{"compound": "MnO6Sm2Ti", "space_group": "P2_1/c, #14", "method": "r2SCAN+U", "rms atomic displacement of samarium per Cartesian direction at 0 K [Å]": 0.033, "rms atomic displacement of manganese per Cartesian direction at 0 K [Å]": 0.041, "rms atomic displacement of titanium per Cartesian direction at 0 K [Å]": 0.038, "rms atomic displacement of oxygen per Cartesian direction at 0 K [Å]": 0.056}
{"compound": "Ca2BeGe2O7", "space_group": "P-421m", "method": "DFT-r2SCAN", "rms atomic displacement of calcium per Cartesian direction at 0 K [Å]": 0.052, "rms atomic displacement of beryllium per Cartesian direction at 0 K [Å]": 0.060, "rms atomic displacement of germanium per Cartesian direction at 0 K [Å]": 0.036, "rms atomic displacement of oxygen per Cartesian direction at 0 K [Å]": 0.061}
{"compound": "wurtzite InP", "space_group": "P63mc", "method": "r2SCAN+rVV10", "rms atomic displacement of indium per Cartesian direction at 0 K [Å]": 0.041, "rms atomic displacement of phosphorus per Cartesian direction at 0 K [Å]": 0.049}
{"compound": "C2Ca6CoN7", "space_group": "P2_12_12, #18", "method": "DFT-r2SCAN", "rms atomic displacement of calcium per Cartesian direction at 0 K [Å]": 0.049, "rms atomic displacement of cobalt per Cartesian direction at 0 K [Å]": 0.043, "rms atomic displacement of carbon per Cartesian direction at 0 K [Å]": 0.058, "rms atomic displacement of nitrogen per Cartesian direction at 0 K [Å]": 0.064}
{"compound": "Ca3WO6", "space_group": "P21/c", "method": "DFT-r2SCAN", "rms atomic displacement of calcium per Cartesian direction at 0 K [Å]": 0.048, "rms atomic displacement of tungsten per Cartesian direction at 0 K [Å]": 0.027, "rms atomic displacement of oxygen per Cartesian direction at 0 K [Å]": 0.059}
{"compound": "Ba4Fe2I5S4", "space_group": "I4/m, #87", "method": "r2SCAN+rVV10", "rms atomic displacement of barium per Cartesian direction at 0 K [Å]": 0.043, "rms atomic displacement of iron per Cartesian direction at 0 K [Å]": 0.045, "rms atomic displacement of sulfur per Cartesian direction at 0 K [Å]": 0.054, "rms atomic displacement of iodine per Cartesian direction at 0 K [Å]": 0.047}
{"compound": "LaRhSi", "space_group": "P213", "method": "DFT-r2SCAN", "rms atomic displacement of lanthanum per Cartesian direction at 0 K [Å]": 0.040, "rms atomic displacement of rhodium per Cartesian direction at 0 K [Å]": 0.041, "rms atomic displacement of silicon per Cartesian direction at 0 K [Å]": 0.052}
{"compound": "BaIn9Ir2", "space_group": "P6/mmm, #191", "method": "DFT-r2SCAN", "rms atomic displacement of barium per Cartesian direction at 0 K [Å]": 0.053, "rms atomic displacement of iridium per Cartesian direction at 0 K [Å]": 0.031, "rms atomic displacement of indium per Cartesian direction at 0 K [Å]": 0.042}
{"compound": "Ba4MgSi2N6", "space_group": "Fddd", "method": "DFT-r2SCAN", "rms atomic displacement of barium per Cartesian direction at 0 K [Å]": 0.039, "rms atomic displacement of magnesium per Cartesian direction at 0 K [Å]": 0.052, "rms atomic displacement of silicon per Cartesian direction at 0 K [Å]": 0.043, "rms atomic displacement of nitrogen per Cartesian direction at 0 K [Å]": 0.062}
{"compound": "BiCa2SbZn", "space_group": "Cmc2_1, #36", "method": "r2SCAN+rVV10", "rms atomic displacement of calcium per Cartesian direction at 0 K [Å]": 0.057, "rms atomic displacement of zinc per Cartesian direction at 0 K [Å]": 0.051, "rms atomic displacement of bismuth per Cartesian direction at 0 K [Å]": 0.038, "rms atomic displacement of antimony per Cartesian direction at 0 K [Å]": 0.038}
{"compound": "Al3Ni2Y", "space_group": "P6/mmm, #191", "method": "DFT-r2SCAN", "rms atomic displacement of yttrium per Cartesian direction at 0 K [Å]": 0.039, "rms atomic displacement of nickel per Cartesian direction at 0 K [Å]": 0.042, "rms atomic displacement of aluminum per Cartesian direction at 0 K [Å]": 0.050}
{"compound": "In2NiY", "space_group": "Cmcm, #63", "method": "DFT-r2SCAN", "rms atomic displacement of yttrium per Cartesian direction at 0 K [Å]": 0.041, "rms atomic displacement of nickel per Cartesian direction at 0 K [Å]": 0.045, "rms atomic displacement of indium per Cartesian direction at 0 K [Å]": 0.038}